According to r²SCAN+U, Ca$_2$O$_3$V (#12) has a cell volume of 295.2 Å³ and a number of formula units Z of 4.
According to MACE-MPA-0 (machine-learned potential), HfSiO$_4$ (hafnium(IV) silicate) (#186) has a cell volume of 281.1 Å³, a number of formula units Z of 2 and a volume per atom of 23.42 Å³.
According to DFT-HSE06, Hg$_2$Li$_2$PSb (#160) has a cell volume (hexagonal axes, 18 atoms) of 393.1 Å³ and a volume per atom of 21.84 Å³.
According to DFT-r2SCAN, SrMg22Ga6 (Fm-3m) has a cell volume (116 atoms) of 2618 Å³.
According to DFT-r2SCAN, ordered CdSe$_{0.25}$Te$_{0.75}$ (#156) has a cell volume (8 atoms) of 269.2 Å³.
At the PET-OMAD-S (machine-learned potential) level, HfMo$_5$Nb$_2$ (#139) shows a cell volume (Z = 2) of 261.0 Å³ and a volume per atom of 16.32 Å³.
According to BLYP, Pb$_2$S$_3$SeZn$_2$ (#156) has a cell volume of 237.6 Å³, a number of atoms in the cell of 8 and a volume per atom of 29.70 Å³.
According to PET-OMAD-S (machine-learned potential), AuCaSnZn$_2$ (#42) has a cell volume of 415.3 Å³, a number of formula units Z of 4 and a volume per atom of 20.76 Å³.
At the r²SCAN+rVV10 level, K2Sn2O3 (C2/m) shows a cell volume of 571.2 Å³ and a number of atoms in the cell of 28.
According to CAM-B3LYP, Cu$_2$S$_2$Se$_2$TiZn (#42) has a cell volume (Z = 4) of 671.5 Å³ and a volume per atom of 20.99 Å³.
According to DFT-PBE, SrSnO3 (R-3) has a cell volume (hexagonal axes) of 468.0 Å³ and a number of formula units Z of 6.
According to DFT-PBEsol, CuPt-ordered In$_{0.5}$Ga$_{0.5}$Sb has a cell volume (hexagonal axes) of 376.9 Å³, a number of atoms in the cell of 12 and a volume per atom of 31.40 Å³.
According to DFT-r2SCAN, AgHgLiSe$_3$SiTe (#1) has a cell volume (Z = 1) of 210.5 Å³.
According to DFT-HSE06, Rb4SnS4 (P-43n) has a cell volume of 2503 Å³ and a number of formula units Z of 8.
According to SCAN, GaSb$_3$Zr$_2$ (#115) has a cell volume of 133.2 Å³, a number of atoms in the cell of 6 and a volume per atom of 22.21 Å³.
At the DFT-PBEsol level, ordered Cd$_{0.5}$Mg$_{0.5}$F$_2$ (#65) shows a cell volume of 157.3 Å³, a number of atoms in the cell of 12 and a volume per atom of 13.11 Å³.
At the HSE06+D3 level, InS (indium(II) sulfide) (#164) shows a cell volume (4 atoms) of 107.6 Å³.
According to AM05, CuO (copper monoxide) (#131) has a cell volume of 43.09 Å³, a number of formula units Z of 2 and a volume per atom of 10.77 Å³.
According to r²SCAN+U+rVV10, NaCaMnCl5 (C2/c) has a cell volume of 866.2 Å³ and a number of atoms in the cell of 32.
At the DFT-r2SCAN level, AuGa$_5$Te$_8$ (#111) shows a cell volume (14 atoms) of 436.0 Å³ and a volume per atom of 31.14 Å³.
At the MEAM (force field) level, MnFe3Ni (I4mm) shows a cell volume (10 atoms) of 117.8 Å³ and a volume per atom of 11.78 Å³.
According to r²SCAN+D3(BJ), Hf2Zr2SnS10 (C2/m) has a cell volume of 682.2 Å³ and a number of formula units Z of 2.
According to DFT-HSE06, Ba3Zn2Pb2Ge2 (Cm) has a cell volume (18 atoms) of 563.6 Å³ and a volume per atom of 31.31 Å³.
At the DFT-r2SCAN level, B$_2$Na$_3$O$_6$Sc (#14) shows a cell volume of 264.0 Å³ and a number of atoms in the cell of 24.
According to DFT-r2SCAN, Na$_2$NiO$_5$Sc$_2$ (#160) has a cell volume (hexagonal axes, 30 atoms) of 335.1 Å³.
At the DFT (LDA) level, C$_4$GeSi$_3$ (#215) shows a cell volume of 83.79 Å³ and a number of formula units Z of 1.
At the PBEsol+SOC level, α-elemental tin shows a cell volume of 280.9 Å³ and a number of atoms in the cell of 8.
At the r²SCAN+rVV10 level, O$_7$Si$_2$Ti$_2$ (#12) shows a cell volume (22 atoms) of 241.1 Å³ and a volume per atom of 10.96 Å³.
At the DFT-r2SCAN level, CZr$_9$ (#164) shows a cell volume of 434.2 Å³ and a number of formula units Z of 2.
According to MACE-MPA-0 (machine-learned potential), Au$_6$NiV (#123) has a cell volume of 134.9 Å³ and a number of atoms in the cell of 8.
At the DFT-r2SCAN level, BaS$_2$Se (#113) shows a cell volume of 208.5 Å³, a number of atoms in the cell of 8 and a volume per atom of 26.06 Å³.
At the DFT-PBEsol level, Ir$_2$Nd (#227) shows a cell volume (24 atoms) of 438.2 Å³.